Simulation summary

At the VASP (PBEsol with hybrid band edges) level, arsenic-doped ZnTe (10^17.5 cm⁻³) codoped with chlorine (10^17 cm⁻³) and grown at T = 450 °C with anion share 0.3 shows a base-10 logarithm of the hole concentration per cm³ of 17.24, a log10 of the compensating charge density in e/cm³ of 16.99 and a supersaturation of the dopant of -0.107 eV.
According to r²SCAN, Li2PbZrF8 (space group I-4) has a κL,max/κL,min at 300 K (r2SCAN, BTE) of 1.03, a r2SCAN BTE phonon thermal conductivity κph in the direction of poorest heat conduction at 300 K of 1.31 W/mK, a mean relative phonon linewidth at 300 K (r2SCAN) of 5.1 %, a maximum directional lattice thermal conductivity at 300 K from the Boltzmann transport equation with r2SCAN of 1.36 W/mK, a thermal-conductivity-weighted median phonon mean free path at 300 K from r2SCAN BTE calculations of 6.1 nm and a direction-averaged phonon thermal conductivity of the isotopically pure crystal at 300 K from the Boltzmann transport equation with r2SCAN of 1.35 W/mK.
According to GGA-PBE, Zr2InC MAX phase (space group #194) (wavelength: 500, thickness: 10) has a C*ab of 6, a planar-surface αs of 48 %, a visible light transmittance of a film 10 nm thick of 24 %, a bandwidth of hyperbolic dispersion of 0.00 eV and a reflectance difference between polarizations at 500 nm of 4 points.
At the HSE06+D3 level, BiInO3 (space group Pna21) shows a calculated direct band gap of 4.32 eV and a crystal density of 9.05 g/cm3.
According to r²SCAN, Mn2Co3Sb (space group #164) has a crystal density of 8.89 g/cm3, a cohesive energy per atom of 4.03 eV per atom and a density of states at the Fermi energy of 0.29 per eV per atom.
According to r²SCAN, Gd3Mg4Ag8 (space group #225) has a crystal density of 7.59 g/cm3, an energy relative to competing phases of 55 meV/atom, a cohesive energy per atom of 2.99 eV per atom and a density of states at the Fermi energy of 0.52 per eV per atom.
According to r²SCAN, ScMgSi (space group #189) has a ΔEf of -0.48 eV per atom.
According to r2SCAN+rVV10, sodium monouranate (space group #65) has a shear modulus G of 30 GPa and an E-modulus of 74 GPa.
According to r2SCAN+U, Li2CoO3 (space group #12) has a crystal density of 4.20 g/cm3 and an energy relative to competing phases of -11 meV/atom.
According to the RPA on formation and cohesion (on PBEsol's orbitals), LiCa2In (space group #225) (remark: from fcc In) has an ACFDT-RPA formation energy of -0.31 eV per atom.
At the PBE+D3 level, orthorhombic zinc silicon nitride (space group #33) (-1% uniaxial strain along [001]) shows a hole effective mass (harmonic mean over directions) of 1.134 mₑ, a strain energy per atom of 1.125 meV/atom and a uniaxial stress (tension positive) of -3.458 GPa.
At the GW (G0W0@PBE) level, rock-salt calcium sulfide (+2% uniaxial strain along [001], other dimensions held) shows a calculated bandgap of 4.14 eV. In experiments on unstrained CaS (Fm-3m), the band gap is 4.41 eV.
At the PBE surface energies in the Wulff construction level, PtAl2 (C1) with Al richness of 0.75 shows a fractional area of the dominant facet family of 60.5 %.
At the HSE06 level, BiAu3O2Br2 (space group #12) shows a calculated direct band gap of 2.34 eV.
According to r2SCAN+rVV10, Bi2TeO4Br2 (space group #139) (remark: without LO-TO splitting) has a maximum zone-center phonon frequency (no LO-TO splitting) of 538 1/cm.
At the PBEsol with the coupling to phonons level, Ca2GaSn (space group #38) shows a Sommerfeld coefficient of 3.50 mJ/(mol K²).